DFT results

1. Ge7Si25 (P1, triclinic): r2SCAN + SOC (remark: The undoped crystal's own electrons and holes change the coefficient by 10 μV/K or more up to 10¹⁹ per cm³ at 900 K, and the second set's often at heavier doping and lower temperature too. Those values hang on the gap, and on giving electrons and holes the same relaxation time. r2SCAN usually makes a gap too narrow. HSE06 gives these bands a gap of 1.04 eV) intrinsic S at 600 K -51 uV/K, intrinsic S at 900 K -8 uV/K
2. Bi4GeS7 (Cm, monoclinic): r2SCAN + SOC (remark: The undoped crystal's own electrons and holes change the coefficient by 10 μV/K or more up to 10¹⁹ per cm³ at 600 K and up to 10²⁰ at 900 K, and the second set's often at heavier doping and lower temperature too. Those values, of which some even have their sign reversed, hang on the gap, and on giving electrons and holes the same relaxation time. r2SCAN usually makes a gap too narrow. HSE06 gives these bands a gap of 0.56 eV) intrinsic S at room temperature -303 uV/K, intrinsic S at 600 K -164 uV/K, intrinsic S at 900 K -126 uV/K
3. TlNbOBr4 (C2, monoclinic): r2SCAN + SOC Seebeck coefficient along the maximum-conductivity direction at zero doping and T = 600 K 143 uV/K, Seebeck coefficient along the maximum-conductivity direction at zero doping and T = 900 K 148 uV/K, undoped Seebeck coefficient along the second-best conducting direction at 600 K -209 uV/K, undoped Seebeck coefficient along the second-best conducting direction at 900 K -134 uV/K, Seebeck coefficient α without doping (third most conductive axis, T = 600 K) 1133 uV/K, Seebeck coefficient α without doping (third most conductive axis, T = 900 K) 755 uV/K
4. NaCuTiS3 (Pnma): r2SCAN + SOC (remark: The undoped crystal's own electrons and holes change the coefficient by 10 μV/K or more up to 10¹⁸ per cm³ at 300 K, up to 10²⁰ at 600 K and up to 10²⁰ at 900 K, and the second set's often at heavier doping and lower temperature too. Those values hang on the gap, and on giving electrons and holes the same relaxation time. r2SCAN usually makes a gap too narrow. HSE06 gives these bands a gap of 0.96 eV) Seebeck tensor component S_cc at room temperature without doping 509 uV/K, Seebeck tensor component S_cc at 600 K without doping 292 uV/K, Seebeck tensor component S_cc at 900 K without doping 225 uV/K
5. Sr2CaP4 (Fdd2, orthorhombic): r2SCAN + SOC (remark: The undoped crystal's own electrons and holes change the coefficient by 10 μV/K or more up to 10¹⁸ per cm³ at 900 K, and the second set's often at heavier doping and lower temperature too. Those values hang on the gap, and on giving electrons and holes the same relaxation time. r2SCAN usually makes a gap too narrow. HSE06 gives these bands a gap of 1.50 eV) Seebeck coefficient S_a of the undoped material at 600 K 212 uV/K, Seebeck coefficient S_a of the undoped material at 900 K 174 uV/K, intrinsic Seebeck coefficient along the b axis at 600 K -690 uV/K, intrinsic Seebeck coefficient along the b axis at 900 K -512 uV/K, Seebeck tensor component S_cc at 600 K without doping -537 uV/K, Seebeck tensor component S_cc at 900 K without doping -385 uV/K
6. SrLaTa2O3N3 (P1, triclinic): r2SCAN + SOC intrinsic S at 900 K -322 uV/K
7. Ag2InAlTe4 (I-4): r2SCAN + SOC (remark: The undoped crystal's own electrons and holes change the coefficient by 10 μV/K or more up to 10¹⁸ per cm³ at 900 K, and the second set's often at heavier doping and lower temperature too. Those values hang on the gap, and on giving electrons and holes the same relaxation time. r2SCAN usually makes a gap too narrow. HSE06 gives these bands a gap of 1.32 eV) intrinsic S at 600 K -516 uV/K, intrinsic S at 900 K -327 uV/K
8. ordered CdTe0.25Se0.75 (R3m, rhombohedral): r2SCAN + SOC (remark: The undoped crystal's own electrons and holes change the coefficient by 10 μV/K or more up to 10¹⁹ per cm³ at 600 K and up to 10¹⁹ at 900 K, and the second set's often at heavier doping and lower temperature too. Those values, of which some even have their sign reversed, hang on the gap, and on giving electrons and holes the same relaxation time. r2SCAN usually makes a gap too narrow. HSE06 gives these bands a gap of 0.63 eV) intrinsic S at room temperature -255 uV/K, intrinsic S at 600 K -159 uV/K, intrinsic S at 900 K -133 uV/K